Crystal; Space group; Functional; Result
MoAl3; Fmmm; BEEF-vdW; "unit-cell volume 242.7 Å³; number of atoms in the cell 16"
NaLiCdTiO4; I-4; r²SCAN; "cell volume (16 atoms) 213.1 Å³; volume per atom 13.32 Å³"
Os6Al2C; P4/mmm; MACE-MPA-0 (machine-learned potential); cell volume V (9 atoms) 122.8 Å³
Au5Sn; R32; PET-OMAD-S (machine-learned potential); "cell volume (hexagonal axes, Z = 3) 320.5 Å³; volume per atom 17.81 Å³"
YZr5In6; Immm; SevenNet-l3i5 (machine-learned potential); "unit-cell volume 548.5 Å³; number of formula units Z 2; volume per atom 22.86 Å³"
Fe2Co3PtNi2; R3m; GGA-PBE; "unit cell volume (hexagonal axes) 286.6 Å³; number of atoms in the cell 24"
Al2VO5; C2/c; r²SCAN; "cell volume V (32 atoms) 293.1 Å³; volume per atom 9.160 Å³"
CsRb2Na3P2; R-3m; revTPSS; "unit cell volume (hexagonal axes, 24 atoms) 882.5 Å³; volume per atom 36.77 Å³"
HfGeSe; P4/nmm; r2SCAN+SOC; unit cell volume (Z = 2) 112.9 Å³
Fe3Co2Pd; Cmmm; GGA-PBE; "unit cell volume (Z = 2) 149.0 Å³; volume per atom 12.41 Å³"
B3 beryllium monosulfide; -; vdW-DF3-opt2; "volume of the unit cell 114.5 Å³; number of formula units Z 4"
ordered Si0.5Ge0.5; R-3m; GGA-PBEsol; "volume of the conventional unit cell (hexagonal axes) 512.2 Å³; number of atoms in the cell 24"
alpha-diplatinum silicide; -; PET-OMAD-S (machine-learned potential); "unit cell volume 85.17 Å³; number of formula units Z 2"
C3O3N3Cl3; C2/c; r2SCAN+D4; "volume of the unit cell 752.6 Å³; number of formula units Z 4; volume per atom 15.68 Å³"
LaPt2Zn2; I4/mmm; r²SCAN; "cell volume V 194.2 Å³; number of formula units Z 2; volume per atom 19.42 Å³"
Sr2MgWO6 (strontium magnesium tungstate); Fm-3m; r²SCAN; "cell volume V 495.2 Å³; number of formula units Z 4"
GaAl2P3; Cmcm; GGA-PBE; conventional cell volume (24 atoms) 485.0 Å³
FeCuSi2; Pmn2_1; GGA-PBEsol; "unit cell volume 98.24 Å³; number of formula units Z 2"
Li4Pb2SnGeS4Se4; P2; GGA-PBEsol; "volume of the conventional unit cell 358.8 Å³; number of formula units Z 1"
Pt4Al5In; Cm; GGA-PBEsol; "unit-cell volume 330.4 Å³; number of formula units Z 2"
LuCo4Ni; P-6m2; MACE-MPA-0 (machine-learned potential); "cell volume 80.85 Å³; number of atoms in the cell 6; volume per atom 13.48 Å³"
BaZnSi; P-6m2; SG4; "cell volume 76.85 Å³; number of formula units Z 1; volume per atom 25.62 Å³"
NbHfCN; I-4m2; HSE; "unit cell volume 182.8 Å³; number of atoms in the cell 16"
Cd5HgS6; P3m1; GGA-PBE; "conventional cell volume 320.1 Å³; number of formula units Z 1"
Ta2V3Fe; R-3m; BEEF-vdW; "cell volume (hexagonal axes) 262.1 Å³; number of formula units Z 3; volume per atom 14.56 Å³"
TaVGe; P-62m; r2SCAN+rVV10; "volume of the unit cell 137.1 Å³; number of atoms in the cell 9; volume per atom 15.23 Å³"
Zr2Nb2Au; I4/mmm; r²SCAN; "volume of the unit cell 195.8 Å³; number of atoms in the cell 10"
BaSrHf2O6; Fm-3m; GGA-PBEsol; "unit cell volume 562.0 Å³; number of formula units Z 4; volume per atom 14.05 Å³"
SrMgHf2O6; I-42m; SevenNet-0 (machine-learned potential); unit cell volume (20 atoms) 259.2 Å³
Lu3GeV8O24; P1; HSE; volume of the unit cell (36 atoms) 412.9 Å³
NbFeCoSi; F-43m; BEEF-vdW; "unit cell volume 202.4 Å³; number of formula units Z 4; volume per atom 12.65 Å³"
Mo4Ir2PtAg; Pmm2; GGA-PBEsol; "cell volume V 118.7 Å³; number of atoms in the cell 8"